{"formula": "TiWPtAl3", "sg": "Amm2", "xc": "PBEsol", "unit cell volume [Å³]": 178.8, "number of formula units Z": 2}
{"formula": "Mn8N", "sg": "Fm-3m, No. 225", "xc": "LDA", "remark": "doubtful: the cell isn't fully relaxed", "cell volume V [Å³]": 347.1, "number of formula units Z": 4, "volume per atom [Å³]": 9.642}
{"formula": "VHf11O24", "sg": "Pmm2, No. 25", "xc": "CHGNet 0.3.0 (machine-learned potential)", "unit cell volume [Å³]": 406.5, "number of formula units Z": 1}
{"formula": "BeCd5S4Se2", "sg": "Pmm2, No. 25", "xc": "SevenNet-0 (machine-learned potential)", "volume of the conventional unit cell (Z = 1) [Å³]": 300.7, "volume per atom [Å³]": 25.06}
{"formula": "CoAu5In2Bi2", "sg": "P3m1", "xc": "PET-OMat-S (machine-learned potential)", "cell volume V [Å³]": 223.9, "number of formula units Z": 1, "volume per atom [Å³]": 22.39}
{"formula": "ScAuO2", "sg": "P63/mmc", "xc": "PBE0+SOC", "unit cell volume (8 atoms) [Å³]": 110.4, "volume per atom [Å³]": 13.80}
{"formula": "C15 CaPd2", "sg": "Fd-3m", "xc": "PET-OMat-S (machine-learned potential)", "cell volume [Å³]": 463.6, "number of formula units Z": 8, "volume per atom [Å³]": 19.32}
{"formula": "Pb6S2TeSe3", "sg": "Cm", "xc": "r2SCAN", "cell volume V (Z = 2) [Å³]": 703.9, "volume per atom [Å³]": 29.33}